Compound, Symmetry, Functional, Result
V2TiCrO6, "R3, no. 146", r2SCAN+U, bulk elastic modulus 217 GPa
Cu2RhMg6, "P-3m1, no. 164", DFT (r2SCAN), "width of the hyperbolic frequency range 0.00 eV; mean ε2 over 800–2500 nm (interband only, no Drude term) 32"